DFT results

| Formula | Space group | Theory | Remark | Result |
|---|---|---|---|---|
| La2MgIr3As4 (lanthanum magnesium iridium arsenide) | P-4m2 | r2SCAN meta-GGA | - | wavelength (dip in reflectance) 520 nm; reflectance (dip in reflectance) 35 % |
| Sc6AgIn5 intermetallic | P2/m | r2SCAN meta-GGA | - | volume 22.0 Å³ per atom |
| PbBiAsO5 | P-1 | DFT (PBEsol) | - | transverse speed of sound in a polycrystal 1.708 km/s; elastic Debye temperature 223.5 K |
| hexagonal lithium iodide | - | r²SCAN+rVV10 and r²SCAN | signs depend on the cell's orientation | piezoelectric strain coefficient (d15) -17.7 pC/N; piezoelectric strain coefficient (d31) -7.3 pC/N; piezoelectric strain coefficient (d33) 14.2 pC/N |